DFT results

- tetragonal ordered Cd₀.₅Zn₀.₅Se (P-4m2, No. 115): HSE06 formation energy -0.80 eV/atom
- tetragonal CaPtN (P4/mmm, No. 123): optB88-vdW formation energy -1.06 eV/atom
- amorphous In64Zn21Sn15 oxide: r2SCAN (remark: a learned potential made the glass) static dielectric constant 15.627
- rhombohedral Ni₃Au₂In₂ (R-3m, No. 166): r2SCAN states at Fermi level with spin-orbit coupling 0.56 per eV per atom
- C1b MnCoSb: r2SCAN bulk modulus 103 GPa
- BaCuScTe2Se (Cmcm), interstitial H: r²SCAN+rVV10 with HSE06 band edges (remark: further charges may be stable) zero phonon line (hole capture at charge -1) 0.58 eV, relaxation energy (hole capture at charge -1) 0.34 eV, mean phonon energy (hole capture at charge -1) 54 meV, lower bound on the Huang Rhys factor (hole capture at charge -1) 6.2, classical barrier to nonradiative capture (hole capture at charge -1) 0.05 eV
- BiTe2 (C2/m): HSE06 + spin-orbit coupling mean electron effective mass 0.12 m_e
- MoCuAl (I4mm): WC volume 13.7 Å³/atom
- CaS(100) with a GaAs(100) overlayer: r²SCAN+rVV10 work of separation 0.776 J/m², shortest distance across 2.51 Å, interface dipole 1.41 eV
- orthorhombic BaCoN₃ (Cmcm, No. 63): r2SCAN mean spins with what they induce (Co) 1.71 μB
- monoclinic Ca₄In₃Ge₄ (C2/m, No. 12): r2SCAN plasma frequency 2.76 eV, rms Fermi velocity 5.33 ×10⁵ m/s, resistivity times mean free path 36.4 ×10⁻¹⁶ Ω m², lowest plasma frequency 2.37 eV, highest plasma frequency 3.13 eV, resistivity times mean free path along best axis 27.9 ×10⁻¹⁶ Ω m²
- CdIn11Al12N24 (Amm2): r2SCAN lattice constant a 10.19 Å, lattice constant b 13.08 Å, lattice constant c 9.210 Å
- rhombohedral CoMnCr₂Se₆ (R3, No. 146): r2SCAN magnetisation 0.60 T, spin polarisation at Fermi level 97 %
- hexagonal osmium(10-11) surface (P6₃/mmc, No. 194), top layer Os, then Os: r2SCAN outer atoms move out from slab middle (Os) -0.11 Å
- amorphous Zr66.7Fe16.6Ni16.6: r2SCAN (remark: a learned potential made the glass) harmonic heat capacity (500 K) 0.307 J/(g K), harmonic heat capacity (600 K) 0.309 J/(g K)
- orthorhombic SrMgAg₂Ge (Imm2, No. 44): r2SCAN bulk modulus 54 GPa